tetragonal Sr2IrN (strontium iridium nitride) (I-42d, no. 122) by r²SCAN+rVV10 => CIELAB lightness L* 72, CIELAB red-green coordinate a* -3, color parameter b* 6, C* value in CIELAB color space 7
rhombohedral Zr-Ta-Mn compound ZrTaMn4 (R3m, no. 160) by r2SCAN => CIELAB lightness L* 79, CIELAB red-green coordinate a* 1, color parameter b* 2, C* value in CIELAB color space 2
cubic Y2Ni6B (yttrium nickel boride) (Fm-3m, no. 225) by r2SCAN => CIELAB lightness L* 80, CIELAB red-green coordinate a* -3, color parameter b* 5, C* value in CIELAB color space 6
tetragonal Mg-In-Sn compound Mg6In2Sn (P42/mnm, no. 136) by r2SCAN => CIELAB lightness L* 94, CIELAB red-green coordinate a* 0.00, color parameter b* -1, C* value in CIELAB color space 1
tetragonal La-Hf-Pd compound La2HfPd9 (P4/mmm, no. 123) by r2SCAN => CIELAB lightness L* 80, CIELAB red-green coordinate a* -3, color parameter b* 2, C* value in CIELAB color space 4
orthorhombic BaZnSb2 (barium zinc antimonide) (Pnma, no. 62) by r²SCAN+rVV10 => CIELAB lightness L* 69, CIELAB red-green coordinate a* 5, color parameter b* -7, C* value in CIELAB color space 9
tetragonal La2Ni4PdSb3 (lanthanum nickel palladium antimonide) (P-4m2, no. 115) by r2SCAN => CIELAB lightness L* 73, CIELAB red-green coordinate a* -1, color parameter b* 5, C* value in CIELAB color space 5
orthorhombic Ca-Zn-In compound Ca3Zn3In8 (Immm, no. 71) by r2SCAN => CIELAB lightness L* 87, CIELAB red-green coordinate a* -1, color parameter b* -1, C* value in CIELAB color space 2
monoclinic Ir2InSi (iridium indium silicide) (P2/m, no. 10) by r2SCAN => CIELAB lightness L* 72, CIELAB red-green coordinate a* -1, color parameter b* -1, C* value in CIELAB color space 1
rhombohedral Sc-Pd-Zn-Al compound Sc4PdZnAl2 (R-3m, no. 166) by r2SCAN => CIELAB lightness L* 75, CIELAB red-green coordinate a* 0.00, color parameter b* 5, C* value in CIELAB color space 5
tetragonal Sr-Ti-Pd compound SrTiPd6 (P4/mmm, no. 123) by r2SCAN => CIELAB lightness L* 80, CIELAB red-green coordinate a* 4, color parameter b* 4, C* value in CIELAB color space 5
tetragonal Ta-V-W compound Ta2VW3 (P4/mmm, no. 123) by r2SCAN => CIELAB lightness L* 78, CIELAB red-green coordinate a* 1, color parameter b* 0.00, C* value in CIELAB color space 1
SrNiIrB2 (I-4m2) by r2SCAN => CIELAB lightness L* 72, CIELAB red-green coordinate a* -2, color parameter b* 8, C* value in CIELAB color space 8
NbMn2 (Fd-3m) by r2SCAN => CIELAB lightness L* 80, CIELAB red-green coordinate a* 0.00, color parameter b* 3, C* value in CIELAB color space 3
orthorhombic Sr-Ag-Sn compound Sr3Ag4Sn4 (Immm, no. 71) by r2SCAN => CIELAB lightness L* 76, CIELAB red-green coordinate a* 8, color parameter b* 7, C* value in CIELAB color space 10
tetragonal Sc-Cu-Zn compound ScCu4Zn2 (I4/mmm, no. 139) by r2SCAN => CIELAB lightness L* 82, CIELAB red-green coordinate a* 4, color parameter b* 13, C* value in CIELAB color space 13
cubic CuS (copper sulfide) (F-43m, no. 216) by r2SCAN => CIELAB lightness L* 90, CIELAB red-green coordinate a* -5, color parameter b* 66, C* value in CIELAB color space 66
orthorhombic Ba-Cu-Zn compound Ba2Cu3Zn (Fmmm, no. 69) by r2SCAN => CIELAB lightness L* 80, CIELAB red-green coordinate a* 1, color parameter b* 8, C* value in CIELAB color space 8
tetragonal LaY2SnN (lanthanum yttrium tin nitride) (P4/mmm, no. 123) by r2SCAN => CIELAB lightness L* 65, CIELAB red-green coordinate a* -1, color parameter b* -8, C* value in CIELAB color space 8
TiVMoGa (F-43m) by r2SCAN => CIELAB lightness L* 78, CIELAB red-green coordinate a* 2, color parameter b* -4, C* value in CIELAB color space 4
rhombohedral Eu3Pt7B2 (europium platinum boride) (R-3m, no. 166) by r2SCAN => CIELAB lightness L* 79, CIELAB red-green coordinate a* 4, C* value in CIELAB color space 6
Mg4Rh2Ag3 (P-3m1) by r2SCAN => CIELAB lightness L* 81, CIELAB red-green coordinate a* 4, color parameter b* 7, C* value in CIELAB color space 8
monoclinic Ti-Nb-Mo compound Ti5Nb2Mo5 (C2/m, no. 12) by r2SCAN => CIELAB lightness L* 80, CIELAB red-green coordinate a* 2, color parameter b* 2, C* value in CIELAB color space 3
Pd4Se (Fdd2) by r2SCAN => CIELAB lightness L* 80, CIELAB red-green coordinate a* 1, color parameter b* 4, C* value in CIELAB color space 4